Computed values

At the r2SCAN+rVV10 level, TaAgO3 (R-3c) shows a conventional cell volume (hexagonal axes, 30 atoms) of 360.0 Å³ and a volume per atom of 12.00 Å³.
According to DFT (LDA), SnPdTe4 (C2/m) has a unit cell volume (12 atoms) of 324.2 Å³.